First-principles data

1. Sr2MnTiO6 [P4/mmm]: r2SCAN+U unit cell volume (Z = 1) 114.4 Å³, volume per atom 11.44 Å³
2. NbNi3Ge2 [P63/mmc]: MACE-MPA-0 (machine-learned potential) volume of the conventional unit cell 156.9 Å³, number of atoms in the cell 12